Calculated properties

compound	symmetry	functional	free-carrier plasma frequency [eV]	Fermi velocity vF (rms) [×10⁵ m/s]	resistivity–mean free path product (ρλ) [×10⁻¹⁶ Ω m²]	minimum unscreened plasma frequency [eV]	ωp,max [eV]	resistivity × MFP along the best axis [×10⁻¹⁶ Ω m²]
Ru4SmSn6	I-42m	DFT (r2SCAN)	1.51	1.77	39.6	1.40	1.72	30.6
La5AgGa4	P4/mmm	DFT (r2SCAN)	2.89	3.92	26.9	2.01	3.25	21.3
GaPd6Sc5	Immm	DFT (r2SCAN)	4.52	4.98	12.7	3.93	5.34	9.55
HfRu2Sc	P4/mmm	DFT (r2SCAN)	6.30	8.02	10.3	6.17	6.55	9.32
FeGaRuTi	I-4m2	DFT (r2SCAN)	1.84	2.54	43.5	1.06	2.13	31.7
CrN4NaPu2	Cmcm	DFT (r2SCAN)	0.88	1.14	87.3	0.72	1.09	59.4
AuGe2Hf	P4/nmm	DFT (r2SCAN)	4.80	6.61	14.9	4.37	5.00	14.1
LaPdCu4	P-6m2	DFT (r2SCAN)	4.33	5.14	14.4	3.43	5.72	8.97